{"formula": "W2Mo2Si7Ge", "sg": "I4mm", "case": "at 4.5 GPa", "xc": "DFT (PBEsol)", "density of states within about 0.4 eV of the Fermi level [states/eV per atom]": 0.132}
{"formula": "TaTi", "sg": "Pmma", "case": "2 + 2 superlattice", "xc": "DFT (r2SCAN)", "density of states within about 0.4 eV of the Fermi level [states/eV per atom]": 1.182}
{"formula": "Mg3IrCu2", "sg": "P-3m1", "case": "neutral Ir vacancy defect, 48-atom cell", "xc": "r2SCAN+rVV10+SOC", "density of states within about 0.4 eV of the Fermi level [states/eV per atom]": 0.314}
{"formula": "Zr5RuSb3", "sg": "P6_3/mcm", "case": "Ge atom occupying a Sb lattice site, 1 in 12", "xc": "r2SCAN+SOC", "density of states within about 0.4 eV of the Fermi level [states/eV per atom]": 0.653}
{"formula": "PdGa5", "sg": "I4/mcm", "case": "+2.25% shear strain between [110] and [001]", "xc": "vdW-DF-cx", "density of states within about 0.4 eV of the Fermi level [states/eV per atom]": 0.265}
{"formula": "Co2AgS4", "sg": "Fd-3m", "case": "at 5 GPa", "xc": "MS1", "density of states within about 0.4 eV of the Fermi level [states/eV per atom]": 0.396}
{"formula": "Hf3Zn3N", "sg": "Fd-3m", "xc": "vdW-DF", "density of states within about 0.4 eV of the Fermi level [states/eV per atom]": 0.595}
{"formula": "β-WB", "sg": "Cmcm", "case": "Al substituting for B, 1 in 14", "xc": "DFT (PBEsol)", "density of states within about 0.4 eV of the Fermi level [states/eV per atom]": 0.381}
{"formula": "LaY2O4", "sg": "Cmcm", "case": "+0.75% biaxial strain in the (001) plane", "xc": "HISS", "remark": "doubtful: the average over energy may be far from the value at the Fermi level itself, and can even change the other way", "density of states within about 0.4 eV of the Fermi level [states/eV per atom]": 0.131}
{"formula": "AgAl", "sg": "I4mm", "xc": "r2SCAN+D3(BJ)", "density of states within about 0.4 eV of the Fermi level [states/eV per atom]": 0.341}
{"formula": "Ba2MgGa2As4", "sg": "C2/m", "xc": "DFT (PBEsol)", "density of states within about 0.4 eV of the Fermi level [states/eV per atom]": 0.190}
{"formula": "HfNb4C3", "sg": "P63/mmc", "case": "N substituting for C (site 2 of 2), 5.56% N", "xc": "BEEF-vdW", "density of states within about 0.4 eV of the Fermi level [states/eV per atom]": 0.595}